Computed values

CoRh5 (P2/m) by r²SCAN => zz component of the Co electric-field-gradient tensor in its principal axis system -3.46 ×10²¹ V/m², Co quadrupolar asymmetry parameter ηQ 0.39, Co quadrupolar coupling magnitude 35.2 MHz, highest NQR transition frequency for Co 7.42 MHz